DFT results

compound, space group, theory, result
Li2Ag6Al, No. 136, DFT (r2SCAN), cell volume (Z = 2) 291.2 Å³
K3Ce2HgS6, No. 12, r²SCAN+rVV10, cell volume (Z = 2) 640.6 Å³
TlAg2AlF6, No. 148, DFT (r2SCAN), "cell volume (hexagonal axes, Z = 3) 441.6 Å³; volume per atom 14.72 Å³"
Mg2FeCoGe2, P-4m2, DFT (r2SCAN), cell volume (6 atoms) 95.40 Å³
Zr2CN, No. 123, DFT (r2SCAN), cell volume (4 atoms) 50.22 Å³
Li2TaNbO6, R-3, SevenNet-l3i5 (machine-learned potential), "cell volume (hexagonal axes, 30 atoms) 331.0 Å³"
Ta6Si, Cmmm, DFT (r2SCAN), cell volume 246.0 Å³; number of formula units Z 2
MnCo3, No. 221, DFT (PBEsol), cell volume 40.65 Å³; number of formula units Z 1; volume per atom 10.16 Å³
ZrMo2O8, C2/c, MACE-MPA-0 (machine-learned potential), cell volume 610.1 Å³; number of formula units Z 4
KNaCd2Bi2, No. 99, PET-OMat-S (machine-learned potential), cell volume 202.6 Å³; number of formula units Z 1
α-TiPd, -, DFT (PBE), cell volume 62.86 Å³; number of atoms in the cell 4
Cu4Sn2S2TeSe3, No. 1, DFT (r2SCAN), cell volume (12 atoms) 276.0 Å³; volume per atom 23.00 Å³
V3Nb3Pt2, No. 155, DFT (PBEsol), "cell volume (hexagonal axes, 24 atoms) 365.4 Å³"
Zr3Se2S2, C2/m, DFT (r2SCAN), cell volume (Z = 2) 294.6 Å³
Ag2GeS2Te, Imm2, MACE-MPA-0 (machine-learned potential), cell volume 313.0 Å³; number of formula units Z 2
IrSnTe4, No. 5, DFT (PBEsol), cell volume (Z = 8) 1283 Å³